Simulation summary

Calculations on Zr$_{5}$CuIn$_{3}$ (P-62m) with r2SCAN meta-GGA yield a formation energy per atom of -0.33 eV atom⁻¹.